Computed values

Task: estimate the DFT (r2SCAN) result for AlPt5Zr (space group P4/mmm).
Answer: elastic stiffness C11 316 GPa, elastic stiffness C12 172 GPa, elastic stiffness C13 159 GPa, elastic stiffness C33 297 GPa, elastic stiffness C44 101 GPa and elastic stiffness C66 126 GPa

Q: What does DFT (r2SCAN) give for α-Cl3NY2?
A: The elastic stiffness C44 is 15.6 GPa, the elastic stiffness C55 is 22.2 GPa and the elastic stiffness C66 is 36.0 GPa.

Task: estimate the DFT (r2SCAN) result for AuS2Ta (space group P63/mmc).
Answer: elastic stiffness C11 179 GPa, elastic stiffness C12 49.4 GPa, elastic stiffness C13 85.1 GPa, elastic stiffness C33 394 GPa and elastic stiffness C44 28.3 GPa

Q: What does DFT (r2SCAN) give for CoHfMn (space group Imma)?
A: The elastic stiffness C44 is 97.3 GPa, the elastic stiffness C55 is 105 GPa and the elastic stiffness C66 is 78.8 GPa.

Q: What does DFT (r2SCAN) give for Co2Ga2Mg (space group P4/m)?
A: The elastic stiffness C11 is 203 GPa, the elastic stiffness C12 is 89.5 GPa, the elastic stiffness C13 is 56.9 GPa, the elastic stiffness C33 is 230 GPa, the elastic stiffness C44 is 81.3 GPa and the elastic stiffness C66 is 62.3 GPa.

Task: estimate the DFT (r2SCAN) result for Al4Co3 (space group R-3m).
Answer: elastic stiffness C11 278 GPa, elastic stiffness C12 94.6 GPa, elastic stiffness C13 50.9 GPa, elastic stiffness C33 358 GPa, elastic stiffness C44 74.1 GPa and elastic stiffness C14 44.2 GPa

Task: estimate the DFT (r2SCAN) result for NaS2Sc (space group R-3m).
Answer: elastic stiffness C11 128 GPa, elastic stiffness C12 32.3 GPa, elastic stiffness C13 27.8 GPa, elastic stiffness C33 88.7 GPa, elastic stiffness C44 33.2 GPa and elastic stiffness C14 7.1 GPa

Q: What does DFT (r2SCAN) give for AuGaLa (space group P-6m2)?
A: The elastic stiffness C11 is 156 GPa, the elastic stiffness C12 is 69.3 GPa, the elastic stiffness C13 is 52.5 GPa, the elastic stiffness C33 is 88.9 GPa and the elastic stiffness C44 is 26.6 GPa.

Task: estimate the DFT (r2SCAN) result for GeMnSc2Si (space group C2/m).
Answer: elastic stiffness C11 170 GPa, elastic stiffness C12 56.1 GPa, elastic stiffness C13 48.2 GPa, elastic stiffness C22 191 GPa, elastic stiffness C23 55.2 GPa and elastic stiffness C33 201 GPa

Task: estimate the DFT (r2SCAN) result for MgSiZn (space group Pnma).
Answer: elastic stiffness C44 18.8 GPa, elastic stiffness C55 42.6 GPa and elastic stiffness C66 16.1 GPa

Q: What does r2SCAN+rVV10 give for As2Te5 (space group C2/m)?
A: The elastic stiffness C44 is 29.0 GPa, the elastic stiffness C55 is 13.0 GPa, the elastic stiffness C66 is 22.7 GPa, the elastic stiffness C15 is -2.7 GPa, the elastic stiffness C25 is -9.8 GPa and the elastic stiffness C35 is -2.2 GPa.

Task: estimate the DFT (r2SCAN) result for HfRh5Zn2 (space group I4/mmm).
Answer: elastic stiffness C11 333 GPa, elastic stiffness C12 135 GPa, elastic stiffness C13 183 GPa, elastic stiffness C33 266 GPa, elastic stiffness C44 137 GPa and elastic stiffness C66 113 GPa